formula  space group  system  functional  remark  result
Na3Mn3CrS8  R-3m, #166  -  DFT-HSE06  -  computed E_gap 0.00 eV
NiAs-type BeSe  -  (10-10) slab, top layer Se, then 2 Be  DFT-r2SCAN  -  computed Eg(surface) 0.76 eV
Nd7VO4Se8  Pbam, #55  -  DFT-r2SCAN  -  net non-4f magnetic moment 2 μB per formula unit; magnetic polarization J with 4f moments omitted 0.051 T
Y2Pd3GaSi4  P-4m2, #115  -  DFT-r2SCAN  -  Pd–Si nearest-neighbor distance 2.38 angstrom; Ga–Si nearest-neighbor distance 2.52 angstrom; Y–Si nearest-neighbor distance 3.06 angstrom
MgBeSn2P4  I-4, #82  temperature: 600, bands: hse06, doping: 19  Boltzmann transport with scattering in proportion to the density of states (r2SCAN's bands fitted to HSE06's, with spin-orbit coupling)  -  thermopower at n = 10¹⁹ cm⁻³ and T = 600 K with a scattering rate proportional to the density of states -274 uV/K; Seebeck coefficient at 600 K and a hole concentration of 10¹⁹ cm⁻³ (scattering rate proportional to the DOS) 320 uV/K
C8H24AlGe2P  P-1, #2  -  r2SCAN+rVV10 shifted to the HSE06 gap  -  refractive index for 589 nm light polarised at an angle of 32° to the b-axis 1.71; refractive index n at 23° from [100] (λ = 589 nm) 1.74; principal index of refraction at λ = 589 nm with vibration direction 45° from c 1.75
HgZn3O4  Pmn21  -  the study of doping limits (r2SCAN, against HSE06's band edges)  -  upper limit of the Fermi level under n-type doping, measured down from the CBM -1.294 eV; lowest Fermi level attainable by p-type doping, referenced to the VBM 0.23 eV
CaLaGaGe  Amm2, #38  on the lattice of CaLaGaSi  DFT-PBEsol  -  isotropic aggregate VS 2.577 km/s; elastic Debye temperature θD 291.3 K
CaY2Cu3  P4/mmm, #123  -  DFT-r2SCAN  -  bulk modulus B 60 GPa
Y3GaO6  Cmc21, #36  -  DFT-r2SCAN  -  Ga–O nearest-neighbor distance 1.83 angstrom; Y–O nearest-neighbor distance 2.19 angstrom
NbNi9Ga2  P4/mmm  -  DFT-r2SCAN  -  N_4d(EF) of Nb in states/(eV·Nb atom) 0.17; N_3d(EF) of Ni in states/(eV·Ni atom) 0.58; N_4s(EF) of Ga in states/(eV·Ga atom) 0.025; N_4p(EF) of Ga in states/(eV·Ga atom) 0.089
Ca4YScS6  C2/m  -  DFT (LDA)  doubtful: it includes the strain energy of another functional's geometry  formation energy from the elements -2.26 eV per atom